First-principles data

| Crystal | Space group | Functional | Result |
|---|---|---|---|
| LaAs2P3 | P2_1/m, #11 | HSE06 with spin–orbit coupling | intrinsic Seebeck coefficient at 300 K with DOS scattering 24 uV/K; intrinsic Seebeck coefficient at 600 K with DOS scattering -44 uV/K; intrinsic Seebeck coefficient at 900 K with DOS scattering -39 uV/K |
| Rh2SbTe3 | Pm, #6 | r2SCAN | N(E_F) with SOC 0.47 per eV per atom |
| YZr2Ni9 | R-3m | HISS | mean atomic volume 13 A^3/atom |
| FeZrSi2 | Pnma, #62 | r2SCAN | Fe–Si nearest-neighbor distance 2.26 angstrom; Zr–Si nearest-neighbor distance 2.72 angstrom |